{"formula": "KCuMnS2", "sg": "Cccm, no. 66", "xc": "r²SCAN", "magnetic moment [μB per formula unit]": 0.00}
{"formula": "LaRhTl2", "sg": "Cmcm, no. 63", "xc": "GGA-PBE", "magnetic moment [μB per formula unit]": 0.00}
{"formula": "EuMg(CO3)2", "sg": "R-3, no. 148", "xc": "r²SCAN", "magnetic moment [μB per formula unit]": 7.0}
{"formula": "LuAgSb2", "sg": "P4/nmm", "xc": "r²SCAN", "magnetic moment [μB per formula unit]": 0.00}
{"formula": "Rb2PtC2", "sg": "P-3m1", "xc": "HSE", "magnetic moment [μB per formula unit]": 0.00}
{"formula": "MgBe2F6", "sg": "P1, no. 1", "xc": "r²SCAN", "magnetic moment [μB per formula unit]": 0.00}
{"formula": "Li2PbGeS4", "sg": "I-42m, no. 121", "xc": "r2SCANh", "magnetic moment [μB per formula unit]": 0.00}
{"formula": "Mn2Co4Ga", "sg": "Immm, no. 71", "xc": "r²SCAN", "magnetic moment [μB per formula unit]": 11.42}
{"formula": "ZnMoO4", "sg": "C2221", "xc": "r²SCAN", "magnetic moment [μB per formula unit]": 0.00}
{"formula": "BiInO3 (bismuth indate)", "sg": "Pna2_1, no. 33", "xc": "r²SCAN", "magnetic moment [μB per formula unit]": 0.00}
{"formula": "Na2HfS3", "sg": "Fddd, no. 70", "xc": "HSE", "magnetic moment [μB per formula unit]": 0.00}
{"formula": "CaAl2S4 (calcium thioaluminate)", "sg": "Imma, no. 74", "xc": "r²SCAN", "magnetic moment [μB per formula unit]": 0.00}
{"formula": "Ti8GeSb2", "sg": "C2/m, no. 12", "xc": "r²SCAN", "magnetic moment [μB per formula unit]": 0.98}
{"formula": "DyFeO3 (dysprosium ferrite)", "sg": "Pnma, no. 62", "xc": "revPBE", "remark": "in its own antiferromagnetic order; 4f moments left out", "magnetic moment [μB per formula unit]": 0.00}
{"formula": "RbBi", "sg": "P2_1/c, no. 14", "xc": "r2SCAN+rVV10", "magnetic moment [μB per formula unit]": 0.00}
{"formula": "Sr2Sn", "sg": "Pnma", "xc": "HSE", "magnetic moment [μB per formula unit]": 0.00}
{"formula": "Be9Al2P8", "sg": "P-4", "xc": "r²SCAN", "magnetic moment [μB per formula unit]": 0.00}
{"formula": "FeOI", "sg": "P2/c, no. 13", "xc": "PBE0", "magnetic moment [μB per formula unit]": 0.00}
{"formula": "Cu3FeS4", "sg": "I-42m, no. 121", "xc": "r²SCAN", "magnetic moment [μB per formula unit]": 3.03}
{"formula": "Hf(CN2)2", "sg": "Fddd", "xc": "r2SCAN+rVV10", "magnetic moment [μB per formula unit]": 0.00}
{"formula": "Cs3Ga2(AsO4)3", "sg": "Cmc2_1, no. 36", "xc": "r²SCAN", "magnetic moment [μB per formula unit]": 0.00}
{"formula": "antifluorite dirubidium selenide", "xc": "r²SCAN", "magnetic moment [μB per formula unit]": 0.00}
{"formula": "CrSBr (chromium sulfur bromide)", "sg": "Pmmn, no. 59", "xc": "r²SCAN", "magnetic moment [μB per formula unit]": 3.0}
{"formula": "ErCoGe2", "sg": "Cmcm, no. 63", "xc": "r²SCAN", "remark": "4f moments left out", "magnetic moment [μB per formula unit]": 0.00}
{"formula": "Sr3P2", "sg": "C2/m", "xc": "r²SCAN", "magnetic moment [μB per formula unit]": 0.00}
{"formula": "AcCo2Ni3", "sg": "Pmma, no. 51", "xc": "r²SCAN", "magnetic moment [μB per formula unit]": 4.4}
{"formula": "K4LaBi3S8", "sg": "R-3m, no. 166", "xc": "r2SCAN+rVV10", "magnetic moment [μB per formula unit]": 0.00}
{"formula": "Sr3V2Se7", "sg": "I4/mmm, no. 139", "xc": "HSE", "remark": "another spin order may be lower", "magnetic moment [μB per formula unit]": 2.25}
{"formula": "zincochromite (zinc chromite)", "xc": "LDA", "remark": "in its own antiferromagnetic order", "magnetic moment [μB per formula unit]": 0.00}
{"formula": "Ta5Mn", "sg": "C2/m, no. 12", "xc": "r²SCAN", "magnetic moment [μB per formula unit]": 0.00}
{"formula": "Tutton salt K2Ni(SeO4)2·6H2O", "xc": "r2SCAN+U", "magnetic moment [μB per formula unit]": 2.00}
{"formula": "Ni2RuAl2", "sg": "I4/mmm", "xc": "r²SCAN", "magnetic moment [μB per formula unit]": 0.85}